Computed values

Crystal & Space group & Case & Functional & Result \\
\hline
Pna21 BeSiN2 (010)/P42/mnm SnO2 (100), fit 2 & - & - & r2SCAN+rVV10 & work of separation 2.21 J/m²; shortest distance across 1.57 Å; interface dipole -0.457 eV \\
Al2 Pt7 Sr3 & R-3m & - & r2SCAN & field gradient Vzz (Al) -3.02 ×10²¹ V/m²; field gradient's asymmetry (Al) 0.00; quadrupole coupling size (Al) 10.7 MHz; highest NQR line (Al) 3.21 MHz \\
Rh1 Si3 Sr1 & I4mm & - & r2SCAN & mean Bader charge (Sr) 1.35 e; mean Bader charge (Rh) -1.37 e; mean Bader charge (Si) 0.01 e \\
Ra2 Se3 Sr1 & P-3m1 & Br at the Se position (BrSe), 1b lattice site, (x, y, z) = (0, 0, 0.5), growth limit where this defect forms most easily & r2SCAN+rVV10 with HSE06 band edges & formation energy with Fermi level at valence band top (charge +1) -2.76 eV; formation energy with Fermi level at valence band top (charge 0) 0.15 eV \\